Computed values

According to HSE06, trigonal Ga5InN6 (P3m1) has a volume of the unit cell of 144.2 Å³ and a number of formula units Z of 1.
At the r²SCAN level, orthorhombic CoNa2O3 (Cmc21) shows a volume of the unit cell of 335.5 Å³, a number of atoms in the cell of 24 and a volume per atom of 13.98 Å³.
At the AM05 level, rhombohedral Cr3Hf2Mn (R-3m) shows a volume of the unit cell (hexagonal axes, 18 atoms) of 252.0 Å³ and a volume per atom of 14.00 Å³.
According to r²SCAN, SmSb2Te (Cmcm) has a volume of the unit cell of 489.9 Å³, a number of formula units Z of 4 and a volume per atom of 30.62 Å³.